Computed values

optB86b-vdW gives HfO6PbTi2 (Fm-3m) (at a pressure of 8 GPa) a spin polarization P close to the Fermi level of 34.77 %.
r²SCAN predicts that the Nb8Ru(101) surface (I4/mmm) (terminated by 3 Nb, with Nb2Ru beneath) has a perpendicular relaxation of the outermost niobium atoms away from the slab's central plane of -0.19 angstrom.